DFT results

Task: estimate the PBE+D3(BJ) result for Hf3SnS8 (P2/m).
Answer: unit cell volume 263.6 Å³, number of formula units Z 1 and volume per atom 21.96 Å³

Task: estimate the DFT (r2SCAN) result for tetragonal Ce$_3$W$_2$N$_6$ (I4/mmm).
Answer: volume of the unit cell (22 atoms) 306.7 Å³

Task: estimate the DFT-PBEsol result for monoclinic Pt$_2$Fe$_3$Si$_2$ (C2/m).
Answer: cell volume (14 atoms) 174.3 Å³

Q: What does DFT (r2SCAN) give for RhRu3 (P63/mmc)?
A: The unit cell volume (Z = 2) is 108.2 Å³.

Q: What does r²SCAN+rVV10 give for tetragonal Ni$_5$GaP (P4/mmm)?
A: The volume of the unit cell is 78.05 Å³ and the number of formula units Z is 1.

Q: What does PET-OMat-S (machine-learned potential) give for cubic MnAuCuAl (F$\bar{4}$3m)?
A: The volume of the unit cell (Z = 4) is 235.7 Å³.

Q: What does DFT-PBEsol give for orthorhombic SiGe$_2$ (C222$_1$)?
A: The cell volume (24 atoms) is 467.5 Å³ and the volume per atom is 19.48 Å³.

Task: estimate the MACE-MPA-0 (machine-learned potential) result for rhombohedral LaScSbTe (R3m).
Answer: unit cell volume (hexagonal axes) 359.0 Å³ and number of atoms in the cell 12

Task: estimate the r²SCAN+rVV10 result for rhombohedral SnC$_2$SbH$_7$ (R3m).
Answer: volume of the unit cell (hexagonal axes) 475.5 Å³ and number of atoms in the cell 33

Q: What does DFT (LDA) give for tetragonal SrHfPt$_2$ (P4/mmm)?
A: The cell volume is 80.18 Å³ and the number of formula units Z is 1.

Q: What does DFT-PBEsol give for orthorhombic YbH$_2$?
A: The volume of the unit cell (Z = 4) is 128.4 Å³.

Task: estimate the DFT (LDA) result for RbCdBiBr6 (P312) (remark: doubtful: it relaxed to a cell whose proportions differ from the given one's by over 8%).
Answer: volume of the conventional unit cell 310.5 Å³, number of atoms in the cell 9 and volume per atom 34.50 Å³

Q: What does MACE-MPA-0 (machine-learned potential) give for BaTiSO2 (P4/mmm)?
A: The cell volume (5 atoms) is 82.03 Å³.

Task: estimate the SCAN result for monoclinic Pt$_5$Se$_4$ (P2$_1$/c).
Answer: cell volume 330.3 Å³ and number of atoms in the cell 18

Q: What does MACE-MPA-0 (machine-learned potential) give for cubic CdTiO$_3$?
A: The volume of the conventional unit cell is 58.90 Å³, the number of atoms in the cell is 5 and the volume per atom is 11.78 Å³.

Q: What does SevenNet-0 (machine-learned potential) give for rhombohedral CsMgN$_3$O$_6$ (R3)?
A: The unit cell volume (hexagonal axes, Z = 3) is 488.4 Å³ and the volume per atom is 14.80 Å³.

Q: What does DFT (r2SCAN) give for orthorhombic HfTi$_2$Pt (Ama2)?
A: The cell volume (16 atoms) is 273.4 Å³ and the volume per atom is 17.09 Å³.

Q: What does Stillinger-Weber (force field) give for triclinic Zn$_4$Hg$_5$S$_3$Te$_6$ (P1)?
A: The unit cell volume is 506.5 Å³ and the number of formula units Z is 1.

Task: estimate the BEEF-vdW result for orthorhombic Tl$_2$Ni$_3$Se$_4$ (Fmmm).
Answer: volume of the unit cell (Z = 4) 863.2 Å³ and volume per atom 23.98 Å³

Task: estimate the DFT (r2SCAN) result for orthorhombic BaMg$_3$O$_4$ (Aem2).
Answer: volume of the unit cell 2016 Å³ and number of formula units Z 20

Q: What does DFT-PBEsol give for tetragonal Mg$_3$BeN$_2$O (P4/mmm)?
A: The conventional cell volume (Z = 1) is 71.52 Å³.

Q: What does DFT-PBEsol give for rhombohedral Au$_4$GaSn$_3$Sb (R3m)?
A: The volume of the conventional unit cell (hexagonal axes) is 597.2 Å³ and the number of formula units Z is 3.

Task: estimate the DFT (r2SCAN) result for LaGa6 (P4/nbm).
Answer: unit-cell volume 284.5 Å³ and number of atoms in the cell 14

Q: What does DFT-PBEsol give for monoclinic Pb$_4$Sn$_4$Se$_2$Te$_3$S$_3$ (Pm)?
A: The unit cell volume is 463.7 Å³, the number of formula units Z is 1 and the volume per atom is 28.98 Å³.